| formula | symmetry | method | result |
|---|---|---|---|
| intermetallic ZrPd₄Pt₃ | Immm | r2SCAN meta-GGA | 4d-projected electron count per Zr site in the occupied bands 2.8; centre of gravity of the occupied Zr 4d states with respect to the Fermi energy -3.58 eV; 4d-projected electron count per Pd site in the occupied bands 9.3; centre of gravity of the occupied Pd 4d states with respect to the Fermi energy -2.64 eV; 5d-projected electron count per Pt site in the occupied bands 9.0; centre of gravity of the occupied Pt 5d states with respect to the Fermi energy -3.33 eV |
| C13H13NO3S | P-1 | r²SCAN+rVV10 | 2p-projected electron count per N site in the occupied bands 4.0; occupied N 2p band center relative to the valence band maximum -5.36 eV; 3p-projected electron count per S site in the occupied bands 1.5; occupied S 3p band center relative to the valence band maximum -7.37 eV |
| Ba₂RhSbO₆ | Fm3̄m | r2SCAN meta-GGA | 5p-projected electron count per Sb site in the occupied bands 1.1; centre of gravity of the occupied Sb 5p states with respect to the Fermi energy -5.99 eV; 2p-projected electron count per O site in the occupied bands 5.2; centre of gravity of the occupied O 2p states with respect to the Fermi energy -3.24 eV |
| CsPuGeSe₃ | P2₁/m | r²SCAN+rVV10 | 5p-projected electron count per Cs site in the occupied bands 6.0; occupied Cs 5p band center relative to the valence band maximum -9.10 eV; 6d-projected electron count per Pu site in the occupied bands 2.0; 5f-projected electron count per Pu site in the occupied bands 5.3; occupied Pu 5f band center relative to the valence band maximum -0.70 eV; 4s-projected electron count per Ge site in the occupied bands 1.7 |